silicon yttrium oxynitride glass (Si$_{0.61}$Y$_{0.39}$O$_{1.381}$N$_{0.283}$) by r2SCAN+rVV10 (remark: a learned potential made the glass) => vibrational entropy at 300 K 1.92 k_B per atom, zero-point energy 89.4 meV/atom
Si$_{0.55}$P$_{0.3}$K$_{0.15}$O$_{1.93}$ glass by r2SCAN+rVV10 (remark: a learned potential made the glass; the cells have voids) => vibrational entropy at 300 K 1.96 k_B per atom, zero-point energy 100 meV/atom
amorphous As26Ge20Se54 by r2SCAN+rVV10 (remark: a learned potential made the glass) => vibrational entropy at 300 K 4.80 k_B per atom, zero-point energy 28.0 meV/atom
Si$_{0.64}$Al$_{0.25}$P$_{0.11}$O$_{1.93}$ glass by r2SCAN+rVV10 (remark: a learned potential made the glass) => vibrational entropy at 300 K 1.72 k_B per atom, zero-point energy 102 meV/atom
amorphous Ta63Ga37 oxide by r2SCAN+rVV10 (remark: a learned potential made the glass) => vibrational entropy at 300 K 2.42 k_B per atom, zero-point energy 72.1 meV/atom
W$_{0.4}$Ni$_{0.25}$P$_{0.25}$B$_{0.1}$ glass by r2SCAN meta-GGA (remark: a learned potential made the glass) => vibrational entropy at 300 K 3.46 k_B per atom, zero-point energy 43.6 meV/atom
amorphous Si65La35 oxide by r2SCAN+rVV10 (remark: a learned potential made the glass) => vibrational entropy at 300 K 2.14 k_B per atom, zero-point energy 87.5 meV/atom
Ge$_{0.34}$Se$_{0.3}$Te$_{0.23}$Sb$_{0.13}$ glass by r2SCAN+rVV10 (remark: a learned potential made the glass) => vibrational entropy at 300 K 5.28 k_B per atom, zero-point energy 23.0 meV/atom
amorphous Zr85Ba15 oxynitride with 20% N by r2SCAN+rVV10 (remark: a learned potential made the glass) => vibrational entropy at 300 K 2.45 k_B per atom, zero-point energy 64.7 meV/atom
Te-As-Ge glass (30 at.% As and 20 at.% Ge, balance Te) by r2SCAN+rVV10 (remark: a learned potential made the glass) => vibrational entropy at 300 K 5.36 k_B per atom, zero-point energy 22.6 meV/atom
Ge$_{0.29}$Sn$_{0.27}$In$_{0.23}$Zn$_{0.21}$O$_{1.68}$ glass by r2SCAN+rVV10 (remark: a learned potential made the glass) => vibrational entropy at 300 K 2.47 k_B per atom, zero-point energy 68.5 meV/atom
Se$_{0.56}$Si$_{0.44}$ glass by r2SCAN+rVV10 (remark: a learned potential made the glass) => vibrational entropy at 300 K 3.84 k_B per atom, zero-point energy 42.8 meV/atom
Se$_{0.6}$Ge$_{0.23}$Ga$_{0.17}$ glass by r2SCAN+rVV10 (remark: a learned potential made the glass) => vibrational entropy at 300 K 4.68 k_B per atom, zero-point energy 28.0 meV/atom
Na$_{0.34}$Al$_{0.31}$Si$_{0.2}$Mg$_{0.15}$O$_{1.19}$ glass by r2SCAN+rVV10 (remark: a learned potential made the glass) => vibrational entropy at 300 K 2.12 k_B per atom, zero-point energy 81.6 meV/atom
amorphous Hf59Al34Ti7 oxide by r2SCAN+rVV10 (remark: a learned potential made the glass) => vibrational entropy at 300 K 2.15 k_B per atom, zero-point energy 75.3 meV/atom
amorphous Cu57Ta37Zr6 by r2SCAN meta-GGA (remark: a learned potential made the glass; the alloy has partly unmixed) => vibrational entropy at 300 K 4.45 k_B per atom, zero-point energy 27.5 meV/atom